First-principles data

| formula | space group | case | method | result |
|---|---|---|---|---|
| hexagonal CsBaSb | P6$_{3}$/mmc | - | r2SCAN+rVV10 | E$_{hull}$ 0.0 meV atom⁻¹; cohesive energy of the solid 2.95 eV atom⁻¹; D$_{calc}$ 5.25 g/cm^3; energy of formation including the spin-orbit interaction -1.023 eV atom⁻¹ |
| chalcopyrite CuGaS$_{2}$ | - | uniaxial [110] strain of -3%, laterally clamped | HISS+SOC | lowest ω$_{opt}$(Γ) (< 0 if imaginary) 83.96 1/cm |